Calculated properties

orthorhombic Ba3 O9 Sn1 Ti2 (Cmmm)
functional: DFT-PBE
cell volume: 405.1 Å³
number of formula units Z: 2

monoclinic Mg1 Sr1 (C2/m)
functional: DFT (r2SCAN)
cell volume: 295.9 Å³
number of atoms in the cell: 8
volume per atom: 36.99 Å³